We ran r2SCAN on Pb2Pa2O7 (P1) and found that its atomic volume is 17.4 A^3/atom. When rhombohedral InGa7As8 (R3m, no. 160) (on the lattice of InGa7P8) is calculated with r2SCAN, the mean distance to the closest neighbouring atom is 2.371 Å and the average nearest-neighbor distance at the 4-coordinate As site is 2.387 Å. We ran PET-OMAD-S (machine-learned potential) on tetragonal CaLiAs (I4/mmm, no. 139) and found that its B0 is 42 GPa. When cubic Ca3Pt4Al4 (I-43m, no. 217) is calculated with r2SCAN, the mean atoms-in-molecules (AIM) basin volume for Ca is 14.8 Å3, the mean atoms-in-molecules (AIM) basin volume for Pt is 38.6 Å3 and the mean atoms-in-molecules (AIM) basin volume for Al is 7.4 Å3. When rhombohedral NiHf3S6 (R-3, no. 148) is calculated with r2SCAN, the nickel 3d density of states at the Fermi energy per eV per nickel atom is 1.09, the hafnium 5d density of states at the Fermi energy per eV per hafnium atom is 0.39 and the sulfur 3p density of states at the Fermi energy per eV per sulfur atom is 0.080. We ran HSE06 on rock-salt CaSe (Fm-3m, no. 225) and found that its ε∞ is 4.99, its refraction index is 2.23, its birefringence is 0.000, its optical reflectivity at photon energies below Eg is 0.146 and its electronic dipole polarizability is 7.03 Å³ per formula unit. As measured, CaSe (Fm-3m) has an electronic permittivity of 5.04 (rock-salt) and a refractive index of 2.274 (B1, at 589 nm). We ran r2SCAN on BeTa2O6 (R32) and found that its shear modulus is 106 GPa and its elastic modulus (E) is 262 GPa. When triclinic C3H6LiO7P (P-1, no. 2) is calculated with r2SCAN+rVV10, the root-mean-square displacement of Li along one axis at 298 K is 0.143 Å, the root-mean-square displacement of H along one axis at 298 K is 0.198 Å, the root-mean-square displacement of C along one axis at 298 K is 0.143 Å, the root-mean-square displacement of P along one axis at 298 K is 0.115 Å and the root-mean-square displacement of O along one axis at 298 K is 0.153 Å. We ran r2SCAN on orthorhombic BaPdCuAl5 (Imm2, no. 44) and found that its interband ε2 at 3 eV is 15 and its interband ε2 at 5 eV is 5.0. When a neutral Cd vacancy in CdTe (P6422) (Cd-rich) is calculated with r2SCAN+rVV10, the unrelaxed formation energy E_f is 2.50 eV and the ΔM_net is 0.0 μ_B. When tetragonal Pd2HfIn (P4/mmm, no. 123) is calculated with r2SCAN, the interband ε2 at 0.5 eV is 44, the interband ε2 at 0.75 eV is 30, the interband ε2 at 1 eV is 32, the interband ε2 at 1.25 eV is 25, the interband ε2 at 1.5 eV is 22 and the interband ε2 at 2 eV is 17. When rhombohedral Hf5ZrS3 (R3, no. 146) is calculated with rVV10, the density of states within about 0.2 eV of the Fermi energy is 0.287 states/eV per atom.